First-principles data

[DFT (r2SCAN)] MnFeGaGe2 (P3m1): volume of the unit cell (Z = 1) = 75.95 Å³, volume per atom = 15.19 Å³
[revTPSS] rock-salt SrO (Fm-3m): cell volume (Z = 4) = 139.0 Å³, volume per atom = 17.38 Å³
[DFT (r2SCAN)] InCdRh (Fddd): volume of the conventional unit cell (Z = 16) = 961.0 Å³, volume per atom = 20.02 Å³
[DFT (r2SCAN)] Ra2PbSbO6 (Fm-3m): unit-cell volume (40 atoms) = 640.4 Å³, volume per atom = 16.01 Å³